[r2SCAN meta-GGA] Hf3VRh2 in P4/mmm: total magnetization per formula unit = 0.00 μB
[LDA+U] AuCrO2 in C2/m: magnetic moment = 0.00 μB/formula unit
[r2SCAN+rVV10] RbZnSb in P4/nmm: total magnetic moment = 0.00 μB/formula unit
[r2SCAN+U+rVV10] Tl2FeCl2F2 in C2/m: total magnetic moment per formula unit = 0.00 μB